Simulation summary

Crystal  Symmetry  Method  Result
Sc2HfAs2  P4/mbm  DFT-r2SCAN  mean Bader basin volume (Sc) 11.6 Å³; mean Bader basin volume (Hf) 21.2 Å³; mean Bader basin volume (As) 26.1 Å³
YPt3Si  P4mm  DFT-r2SCAN  mean Bader basin volume (Y) 14.4 Å³; mean Bader basin volume (Pt) 21.9 Å³; mean Bader basin volume (Si) 8.4 Å³
Al  Fm-3m  DFT-r2SCAN  mean Bader basin volume (Al) 15.9 Å³
LaCuTa2O7Cl  No. 123  DFT-r2SCAN  mean Bader basin volume (La) 17.0 Å³; mean Bader basin volume (Cu) 11.2 Å³; mean Bader basin volume (Ta) 9.4 Å³; mean Bader basin volume (O) 14.1 Å³; mean Bader basin volume (Cl) 29.8 Å³
CoS2 (cobalt disulfide)  No. 12  DFT-r2SCAN  mean Bader basin volume (Co) 9.2 Å³; mean Bader basin volume (S) 16.8 Å³
V6WAl2  P-31m  DFT-r2SCAN  mean Bader basin volume (V) 12.9 Å³; mean Bader basin volume (W) 19.0 Å³; mean Bader basin volume (Al) 15.1 Å³
LaTiAlGe2  I-4m2  DFT-r2SCAN  mean Bader basin volume (La) 22.7 Å³; mean Bader basin volume (Ti) 12.5 Å³; mean Bader basin volume (Al) 11.7 Å³; mean Bader basin volume (Ge) 27.3 Å³
Sc3Mg3In2  No. 38  DFT-r2SCAN  mean Bader basin volume (Sc) 17.0 Å³; mean Bader basin volume (Mg) 12.0 Å³; mean Bader basin volume (In) 46.7 Å³